Simulation summary

Pd8TeSe2 [#12] was studied in r²SCAN, where its absorption of a small sphere in water (400 to 700 nm) equals 17 μm²/μm³ and its absorption of a small sphere in water (700 to 1350 nm) equals 4.9 μm²/μm³.